DFT results

r2SCAN meta-GGA run on Au7AgSr2 [P-4m2, tetragonal] finished: cell volume V = 225.8 Å³, number of atoms in the cell = 10, volume per atom = 22.58 Å³
SevenNet-l3i5+D3(BJ) (machine-learned potential) run on TiZrO4 [I-4m2, tetragonal] finished: cell volume V = 157.3 Å³, number of atoms in the cell = 12
r2SCAN meta-GGA run on ScK2H4 [I4/mmm, tetragonal] finished: cell volume = 233.8 Å³, number of atoms in the cell = 14
r2SCAN meta-GGA run on ScV6Ga6 [Immm] finished: unit cell volume = 410.8 Å³, number of atoms in the cell = 26
HSE06 hybrid DFT run on Sr14Nb6O29 [P1] finished: unit cell volume (49 atoms) = 726.7 Å³
PET-OMAD-S+D3(BJ) (machine-learned potential) run on NbSe2Br2 [C2/m, monoclinic] finished: unit cell volume = 458.2 Å³, number of formula units Z = 4
r2SCAN meta-GGA run on MgAgCu [P4/nmm] finished: unit cell volume = 94.82 Å³, number of formula units Z = 2
DFT (PBEsol) run on Ni3Zn3Ga2 [Pmmm] finished: unit cell volume (Z = 1) = 98.12 Å³
BEEF-vdW run on Bi12SiO20 [I23] finished: volume of the conventional unit cell = 1104 Å³, number of atoms in the cell = 66
revPBE run on Nb2Bi2SrO9 [Cmc21, orthorhombic] finished: conventional cell volume (56 atoms) = 839.4 Å³
SevenNet-0 (machine-learned potential) run on TaAg2SbO6 [R-3, rhombohedral] finished: unit-cell volume (hexagonal axes) = 373.1 Å³, number of atoms in the cell = 30
GFN1-xTB (tight binding) run on In4P3As [P3m1, trigonal] finished: conventional cell volume (8 atoms) = 215.7 Å³, volume per atom = 26.96 Å³